crystal, symmetry, system, method, remark, result
ordered Sn0.25Si0.75, "P-3m1, no. 164", at a pressure of 1.5 GPa, r2SCAN, without LO-TO splitting, maximum zone-center phonon frequency (no LO-TO splitting) 492 cm^-1
zirconium trialuminide (ZrAl3), "C2/m, no. 12", "scandium-for-zirconium substitution, site fraction 1/8", r2SCAN, -, density of states within about 0.4 eV of the Fermi energy 0.244 states/eV per atom
Ir2Sc7Te2, "Imm2, no. 44", -, r2SCAN, -, reflectance at 450 nm 37 %; reflectance at 550 nm 39 %; reflectance at 633 nm 43 %; reflectance at 650 nm 43 %
AlZnNiSc, "F-43m, no. 216", -, r2SCAN, -, reflectance dip wavelength 450 nm; dip reflectivity R_dip 39 %
Zn2BaGeSi, "I4mm, no. 107", "strontium-for-barium substitution, site fraction 1/5", SG4, -, energy of substitution 0.2 eV
ReNb3Ta4, "P4/mmm, no. 123", -, r2SCAN, -, imaginary part of the interband dielectric function at 0.5 eV 74; imaginary part of the interband dielectric function at 0.75 eV 28; imaginary part of the interband dielectric function at 1 eV 20; imaginary part of the interband dielectric function at 1.25 eV 16; imaginary part of the interband dielectric function at 1.5 eV 16; imaginary part of the interband dielectric function at 2 eV 17
Ti4Mn6AlGe, I4mm, -, r2SCAN, -, crystallographic density Dx 6.05 g/cm3; cohesive energy (E_coh) 4.03 eV per atom; DOS at the Fermi level 0.58 per eV per atom
Ca3LaNi2Co2N4, P-4, -, r2SCAN, -, rigidity modulus 50 GPa; modulus of elasticity 131 GPa
Sn6AuPdSb2, -, "(100) thin film, slab thickness of about 12 Å, indexed in the ordered cell, Sn atoms nearest the surface replaced with Pb", HSE06, -, calculated band gap 0.0 eV
cubic CdS(110) on a cubic Cu2O(110) substrate, -, -, r2SCAN+rVV10, -, closest atomic contact across the interface 2.14 angstrom
SnCaS2, "P21/m, no. 11", -, r2SCAN+rVV10, -, electron effective mass at 4° from the c axis 0.66 m_0; effective electron mass m*e (⊥ to that direction) 0.17 m_0
copper iron selenide (CuFeSe2), "P-42m, no. 111", -, MS2, -, calculated band gap 0.5 eV
V2PdHgS4, P312, -, PET-MAD-S 1.6 (machine-learned potential), -, min. optical phonon freq. at Γ (imag. as negative) -33.01 cm^-1
YCu3Pd4O12, Im-3, -, r2SCAN, -, saturation magnetisation μ_0M_s 0.18 T; spin polarization at the Fermi level -14 %
NbNiGe2, P4/nmm, -, r2SCAN, "metallic, and in good metals electrons carry most of the heat", Pugh's ductility index (B/G) 1.63; longitudinal sound velocity 6.00 km s⁻¹; transverse elastic wave velocity vt 3.49 km s⁻¹; mean sound velocity vm 3.87 km s⁻¹; θD 469 K; minimum lattice contribution to the thermal conductivity 1.2 W/(m K)
cubic YMg(100) on a tetragonal AgLaOS(102) substrate, -, -, r2SCAN+rVV10, this method failed a lab check: work of separation, work of separation per unit area 2.41 J m-2
stannite-type ZnCu2SiTe4, -, -, r2SCAN+rVV10, -, mean CLTE (1000 K) 9.7 ×10⁻⁶ K⁻¹; mean CLTE (1300 K) 9.8 ×10⁻⁶ K⁻¹
SnIn2Mg5, "I4/mmm, no. 139", -, r2SCAN, -, product of resistivity and electron mean free path along the least favourable axis 14.9 ×10⁻¹⁶ Ω m²
La2Ru3RhGe4, P-4m2, -, r2SCAN, -, total e–ph coupling constant 0.28; proportion of the total e-ph coupling strength λ carried by the three lowest-lying branches 20 %; critical temperature for superconductivity 0.00 K; Tc^aniso 0.00 K; renormalized Sommerfeld coefficient γ0(1 + λep) 12 mJ/(K² mol of formula units); DOS at EF summed over both spin channels 0.40 per eV per atom
Pb2Tl3SbS6, "C2/m, no. 12", Sb-121 Moessbauer spectrometry, r2SCAN+rVV10, -, isomer shift at Sb nuclei (InSb standard) 1.84 mm/s; Sb quadrupole coupling constant -2.55 mm/s; electric field gradient (EFG) Vzz at antimony nuclei 5.83 ×10²¹ V/m²; quadrupole asymmetry parameter for antimony 0.19
ZnSnSbP, Cc, -, HSE06 with spin–orbit coupling, -, Seebeck coefficient α at 600 K without doping -242 μV/K; Seebeck coefficient α at 900 K without doping -175 μV/K
V2CrCo3Ga2, Pn-3m, -, r2SCAN, -, d ln M/d ln V 1.85; bulk modulus 192 GPa
PtAg2F8, "C2/m, no. 12", -, r2SCAN, -, electric field gradient (EFG) Vzz at silver nuclei 18.6 ×10²¹ V/m²; quadrupole asymmetry parameter for silver 0.07
In4NPAs2, "Pmm2, no. 25", "neutral phosphorus antisite on the indium site (next to 2 N), 32-atom simulation cell, with respect to the elemental phases", PBEsol, -, E_form 1.0 eV
ordered Sr0.5Ca0.5F2, "P4/mmm, no. 123", 3/3 superlattice, PET-MAD-S 1.6 (machine-learned potential), -, cell volume per atom 15 Å3/atom
zinc-blende cadmium telluride, -, "manganese hopping between interstitial positions, 2+ charge state, unpaired electrons: 5", HSE06, "The lowest form's or the saddle's largest moves, in the smaller cell and then in HSE06, add up to over 0.8 Å, so HSE06's value is less sure; this method missed its lab check", migration energy barrier for 3D percolation 0.56 eV
SnPd8Ge2, "Immm, no. 71", -, r2SCAN, -, imaginary part of the interband dielectric function at 3 eV 9.1; imaginary part of the interband dielectric function at 5 eV 6.3
Al3Ni3ZrSc2, "Amm2, no. 38", -, r2SCAN, -, reflectance at 450 nm 56 %; reflectance at 550 nm 59 %; reflectance at 633 nm 56 %; reflectance at 650 nm 56 %
Tl2Cu3SeS, "R3m, no. 160", -, MACE-MPA-0 (machine-learned potential), -, bulk elastic modulus 23 GPa
ordered Cd0.75Zn0.25Te, "Amm2, no. 38", +1.5% [100] uniaxial strain, PBE0-1/3, -, min. optical phonon freq. at Γ (imag. as negative) 32.88 cm^-1
Nd2LaTl3Te6, "C2/m, no. 12", -, r2SCAN+rVV10 shifted to the HSE06 gap, 4f levels left out, calculated absorption onset energy minus bandgap 1.25 eV; threshold energy for direct absorption of 10 per micrometer 2.87 eV; coefficient of direct absorption for 589 nm light 0.018 per μm; photovoltaic efficiency limit of a 0.5 μm film from direct optical transitions 6.0 %
cubic CaF2(111) on a rhombohedral RbHoO2(10-14) substrate, -, -, r2SCAN+rVV10, -, work of separation per unit area 0.621 J m-2; closest atomic contact across the interface 2.38 angstrom; interface dipole barrier 1.24 eV